First-principles data

Within r2SCAN+rVV10, Y4CBiSb in Cmcm, orthorhombic is found to have a spontaneous magnetization of 0.069 T and a spin polarization at the Fermi level of 34 %.
Rb2KAu3Sb2 in R-3m, rhombohedral (P = 2 GPa) was studied in PBEsol, where its minimum optical phonon frequency ω_min at the Γ point (imaginary modes negative) equals 35.00 cm^-1.
CrB-type ScSi in Cmcm was studied in r2SCAN+D3, where its enthalpy of formation equals -0.91 eV atom⁻¹.
As measured, YN (Fm-3m) has a band gap of 1.5 eV. Within HSEsol, rock-salt YN is found to have a calculated bandgap of 0.97 eV.
FeZnTi2O6 in R3, rhombohedral was studied in PBEsol, where its net magnetization equals 0.40 μB/atom.
Lu3Ru2Al in P4/mmm, tetragonal ((001) in-plane biaxial strain of -3.6%) was studied in PBEsol+DMFT, where its largest lasting magnetic moment of any d shell in the paramagnetic regime equals 0.076 Bohr magnetons, its maximum instantaneous local moment of a d shell equals 1.437 Bohr magnetons and its QP mass enhancement equals 1.056.
TiNbS in P4/nmm was studied in r2SCAN+SOC, where its near-Fermi-level density of states (DOS, window half-width ≈ 0.4 eV) equals 0.589 states/eV per atom.
Ca3Ag3Sb2As in P-62m, hexagonal was studied in r2SCAN, where its CIE L* equals 73, its a* (CIELAB colour) equals -5, its b* equals -3 and its C* equals 6.
In3Bi3Se7S in R3m (+2.25% biaxial strain in the (11-20) plane) was studied in v2-sregTM, where its near-Fermi-level density of states (DOS, window half-width ≈ 0.4 eV) equals 0.252 states/eV per atom.
Within r2SCAN, Sr6Rh2Pd in P-31m, trigonal is found to have a Sr-4d N(EF) per eV per Sr atom of 0.41, a Rh-4d N(EF) per eV per Rh atom of 0.15 and a Pd-4d N(EF) per eV per Pd atom of 0.034.
Within r2SCAN with HSE06 band edges, magnesium incorporated on the lanthanum sublattice (Mg_La) in La2ScAlO6 in P2_1/c, monoclinic (growth conditions most conducive to defect formation) is found to have a formation energy (EF = Eg/2) of 0.69 eV.
AgCuHgGeSe4 in I-4, tetragonal was studied in r2SCAN+rVV10, where its cell volume per atom equals 24.4 Å3/atom.
Within r2SCAN, NaTlBaO3 in C2/c, monoclinic is found to have a ⟨q_Bader⟩(Na) of 0.86 e, a ⟨q_Bader⟩(Tl) of 1.38 e, a ⟨q_Bader⟩(Ba) of 1.57 e and a ⟨q_Bader⟩(O) of -1.27 e.
rutile HfO2 was studied in r2SCAN, where its valence-band separation Ev1 − Ev2 equals 0.41 eV.
ScNiIrZn in Pmmm, orthorhombic was studied in r2SCAN, where its (ρλ)_max (worst transport axis) equals 34.3 ×10⁻¹⁶ Ω m².
La6TeSe3S2 in C2/m was studied in r2SCAN+rVV10, where its reflectivity at 450 nm equals 15 %, its reflectivity at 550 nm equals 20 %, its reflectivity at 633 nm equals 40 % and its reflectivity at 650 nm equals 47 %.
amorphous Hf43Ti31Zr26 oxide was studied in r2SCAN with HSE06's shift (remark: a learned potential made the glass), where its calculated optical band gap Eg from the Tauc plot equals 4.385 eV and its refractive index at 633 nm equals 2.215.
Within r2SCAN+rVV10, a-GeAsSe (atomic ratio Ge:As:Se = 13:38:49) (remark: a learned potential made the glass; this method failed its lab check; its conductivities tend to be low) is found to have a κAF at 600 K of 0.156 W/mK.
Mn3CoSi4 in R3, rhombohedral was studied in r2SCAN, where its net magnetization equals 0.78 μB/atom.
Within r2SCAN, CoNi2Pd in P4/mmm is found to have a logarithmic volume derivative of the magnetic moment of 0.51 and a bulk modulus −V(∂P/∂V) of 208 GPa.
Within PBEsol, Hg2InAlF4 in P1 (remark: doubtful) is found to have an average high-frequency dielectric constant of 8.455 and a zero-frequency electronic refractive index (directional average) of 2.908.
Am2O2Cl in P-3m1 was studied in r2SCAN, where its size of the spin moment per americium atom with spin-orbit interaction included equals 5.53 Bohr magnetons and its net spin magnetic moment including spin–orbit interaction equals 12.68 μB per formula unit.
Within r2SCAN, from the elastic constants, MgHfO3 in R3c, rhombohedral is found to have a longitudinal elastic wave velocity of the polycrystalline aggregate of 6.43 km/s, a shear-wave speed in the polycrystal of 3.66 km/s and a Debye temperature θD calculated from elastic constants of 538 K.
A15 Mo3Si in Pm-3n was studied in r2SCAN, where its avg. imaginary dielectric constant from band-to-band transitions (800–2500 nm) equals 39.2, its mean absorption cross section per unit volume of a small sphere in water at wavelengths from 700 to 1350 nm equals 4.3 μm² per μm³ and its mean absorption cross section per unit volume of a small sphere in water at wavelengths from 400 to 700 nm equals 8.6 μm² per μm³.